Computed values

Within r²SCAN+rVV10 with HSE06 band edges, C replacing As (C_{As}) in K3BAs2 [C2/c, monoclinic] (remark: further charges may be stable) is found to have a number of unpaired electrons per defect of charge 0 of 1 and a number of unpaired electrons per defect of charge -1 of 0.00.

Hole transport in thallium beryllium fluoride (TlBe2F5) [C2/c, monoclinic] was studied in r²SCAN with spin–orbit coupling, where its peak thermoelectric power factor per relaxation time at 300 K equals 25 ×10¹⁰ W/(m K² s), its peak thermoelectric power factor per relaxation time at 600 K equals 36 ×10¹⁰ W/(m K² s) and its peak thermoelectric power factor per relaxation time at 900 K equals 40 ×10¹⁰ W/(m K² s).

The XPS C 1s signal of 4H-silicon carbide (reference: graphite, in space group 194) was studied in DFT-r2SCAN, where its binding energy with respect to the top of the valence band equals 281.61 eV, its binding energy shift ΔE_B equals -2.79 eV, its initial-state contribution to the binding energy shift equals -2.66 eV and its final-state part of the XPS binding energy shift equals -0.13 eV.

Zn2Sn2Sb3P [C2] was studied in r²SCAN+rVV10, where its vibrational Helmholtz free energy at 50 K equals 27 meV atom⁻¹, its vibrational Helmholtz free energy at 100 K equals 21 meV atom⁻¹, its vibrational Helmholtz free energy at 298 K equals -37 meV atom⁻¹, its vibrational Helmholtz free energy at 600 K equals -186 meV atom⁻¹ and its vibrational Helmholtz free energy at 1000 K equals -444 meV atom⁻¹.

tin germanide (Sn2Ge) [Cc, monoclinic] was studied in DFT-r2SCAN, where its volume per atom equals 30.9 Å³ per atom.

Within DFT-HSE06, Y2NBrCl2 [C2/m, monoclinic] is found to have a calculated E_gap of 2.99 eV.

Within DFT-r2SCAN, indium aluminum nitride (InAl2N3) [Imm2, orthorhombic] ((001)-plane biaxial strain: +2.4%) is found to have a volume per atom of 12.1 Å³ per atom.

Within DFT-HSE06, Pd14BiPbAs4 [Cmmm] is found to have a calculated E_gap of 0.00 eV.

Al2GeS [I-42d, tetragonal] was studied in DFT-r2SCAN, where its refractive index n_⊥ for polarisation normal to c equals 2.953 and its refractive index for light polarized along the c axis equals 3.045.

Within DFT-r2SCAN, Na2SO3 (sodium sulfite) [P-3, trigonal] is found to have a constant-volume specific heat capacity at 298 K of 0.905 kJ/(kg K).

Within DFT-r2SCAN, lanthanum nickel indium germanide (La2Ni3InGe4) [P-4m2, tetragonal] is found to have a mean imaginary part of the interband dielectric function from 800 to 2500 nm of 24.

PtIn2 [Fm-3m] (compare: mixture) was studied in RPBE against the same mixture relaxed again, where its energy above the competing-phase mixture (RPBE) equals -40 meV atom⁻¹.

the BaSnO3/Sr0.5Pb0.5TiO3 heterojunction (substrate: NdScO3(001)) was studied in a dielectric-dependent hybrid with spin–orbit coupling (remark: this method failed a lab check: barrier for electrons), where its conduction band discontinuity ΔE_c (positive if higher in Sr0.5Pb0.5TiO3) equals 0.532 eV.

intermetallic LaPdGa6 [P4/mmm, tetragonal] was studied in DFT-r2SCAN, where its wavelength of the dip in reflectivity equals 670 nm and its dip reflectivity R_dip equals 54 %.

A (010) slab of Tb2Fe2CSi2 [C2/m, monoclinic] (film thickness 5.8 Å) was studied in DFT-PBEsol, where its nearest-neighbor distance averaged over all atoms equals 2.107 Å, its separation of the film's two opposite outermost atomic planes equals 3.898 Å and its minimum atomic pair distance r_min equals 1.737 Å.

Within r²SCAN+rVV10, ZnNiP2S6 [C2, monoclinic] is found to have a largest atom-resolved magnetic moment of 1.42 μ_B, a net magnetization of 0.00 T and an energy of the lowest non-ferromagnetic order relative to the ferromagnetic state of -3 meV per magnetic atom.